According to r²SCAN, SmAsS in No. 62 has an opaque-surface solar absorptance α_sol of 57 %, a luminous transmittance T_lum for a 10 nm thin film of 34 %, a width of the hyperbolic frequency range of 0.00 eV and a mean imaginary part of the interband dielectric function from 800 to 2500 nm of 16. At the r2SCAN+rVV10 level, Sr4Rh in Cmmm shows an average QTAIM charge of Sr of 0.66 e and an average QTAIM charge of Rh of -2.65 e. According to HSE06, Ni-site Cu in NiRuW2 in No. 123 (substituted fraction x = 1/8) (remark: doubtful: the average over energy may be far from the value at the Fermi level itself, and can even change the other way) has a DOS near EF (about ±0.4 eV) of 0.405 states/eV per atom. According to LDA, Li7RbO4 in No. 215 has an electron band mass of 0.56 mₑ.